ScV4C4 (I4/m) by DFT-PBEsol → density 5.31 g/cm³, states at Fermi level 0.32 per eV per atom
ZrSSe (P-3m1), free-standing 2D crystal, 4-layer slab by PET-OMat-S+D3(BJ) (machine-learned potential) → cleavage energy 0.44 J/m2
CaGaSi (P63/mmc) by DFT (r2SCAN) → magnetic moment 0.00 μB/atom
Mo2AsN (P-6m2) by DFT-PBEsol → resistivity times mean free path, ρλ (mean over directions) 9.460 10⁻¹⁶ Ω m², resistivity times mean free path, ρλ (in the basal plane) 12.16 10⁻¹⁶ Ω m², resistivity times mean free path, ρλ (along c) 6.553 10⁻¹⁶ Ω m², Poisson's ratio (Hill average) 0.278, longitudinal speed of sound in a polycrystal 6.972 km/s, transverse speed of sound in a polycrystal 3.865 km/s
Pt7Sb (Fm-3m) by vdW-DF2 → density of states within about 0.2 eV of the Fermi level 1.307 states/eV per atom
BiAuOI2 (Cmme) by hybrid DFT (HSE06) → calculated least direct gap 0.50 eV
Li2CoO2F (P-3m1) by r2SCAN+U → formation energy -2.19 eV/atom
SnGe3Se2Te2 (P1), neutral vacant Te site (Va_Te) (next to 5 Ge and 1 Sn), 32-atom simulation cell by hybrid DFT (HSE06) (remark: doubtful) → net spin moment of the cell 0.000 μB
La2Yb7As6 (R-3) by DFT-PBE → formation energy -1.11 eV/atom
Zr4As5S3 (P4mm) by DFT-PBE → magnetic moment 0.00 μB/atom
CdGeN2 (R3m) by PET-OMAD-S (machine-learned potential) → shear modulus (Hill average) 49.69 GPa, Young's modulus (Hill average) 131.9 GPa, elastic constant C11 177.2 GPa, elastic constant C12 80.48 GPa, elastic constant C13 89.51 GPa, elastic constant C33 310.6 GPa
NbSeS(0001) surface (R3m) by DFT-PBE → surface energy 0.01 J/m2